First-principles data

## monoclinic hafnium dioxide (P2₁/c, no. 14), strontium–fluorine complex (Sr_Hf–F_O)
HSE results
E_bind for F_O[+] + Sr_Hf[2-] → (F_O–Sr_Hf)[-] (energy released on pairing): 1.01 eV

## Pm3̄m RuAl(100) deposited on Fm3̄m MgO(100)
r2SCAN+rVV10 with HSE06 band edges results
remark: this method failed a lab check: a barrier's change between two metals on one substrate
n-type Schottky barrier: 3.16 eV
p-type Schottky barrier: 3.54 eV

## trigonal HfZr₃Sb₂As₂ (P3m1, no. 156)
r2SCAN-L results
E_f: -1.00 eV per atom

## tetragonal PtRhO₄ (I4₁md, no. 109)
r²SCAN results
ρλ along the worst axis: 31.1 ×10⁻¹⁶ Ω m²
degree of spin polarization of the current: -53 %

## La3AlCrS7 (P21)
r²SCAN results
single-axis rms displacement u_rms (La, 298 K): 0.094 Å
single-axis rms displacement u_rms (Al, 298 K): 0.092 Å
single-axis rms displacement u_rms (Cr, 298 K): 0.099 Å
single-axis rms displacement u_rms (S, 298 K): 0.097 Å

## orthorhombic elemental selenium (C222₁, no. 20), [010] axis strained by -3%, remaining dimensions unchanged
rev-vdW-DF2 results
directional harmonic mean hole mass ⟨1/mh*⟩⁻¹: 0.715 m0
E_strain: 2.404 meV atom⁻¹
uniaxial stress σ (positive in tension): -0.848 GPa
measured: unstrained Se (trigonal, P3121): hole mass = 1.4 m_e (density-of-states)

## monoclinic Hf₂PdPtSn₂ (Pm, no. 6)
r²SCAN results
stiffness matrix element C46: 10.5 GPa

## NiPt(NH3)4(C2O4)2·4H2O (I222)
r2SCAN+U+rVV10 results
Ni atomic magnetic moment μ(Ni): 1.72 Bohr magnetons